Calculated properties

Compound, Symmetry, Theory, Result
PuNpK2N4, P2/m, r2SCAN, local magnetic moment on Np 1.33 μB; local magnetic moment on Pu 3.57 μB
Y2IrZn, Fm-3m, r2SCAN, N(E_F) 0.50 per eV per atom
Ca2AuSn, P4/mmm, r2SCAN, cell volume per atom 25.7 Å³ per atom
PtGd2BaO5, P4/mbm, r2SCAN, in-plane (ab) electron effective mass 1.1 mₑ; electron effective mass along c 1.7 mₑ